When tetragonal Mo2CuAl (space group P4/mmm, tetragonal) is calculated with PET-OMat-S (machine-learned potential), the unit cell volume (Z = 1) is 58.39 Å³.
When BeZn4Se2Te3 (space group Cm) is calculated with GGA-PBEsol, the unit-cell volume (Z = 2) is 487.2 Å³ and the volume per atom is 24.36 Å³.
When Heusler MnFe2Al (space group Fm-3m) is calculated with GGA-PBEsol (remark: not the ground state), the conventional cell volume is 175.7 Å³ and the number of atoms in the cell is 16.
We ran GGA-PBEsol on Hf2Zr3VN6 (space group P-62m) and found that its unit-cell volume is 133.6 Å³ and its number of formula units Z is 1.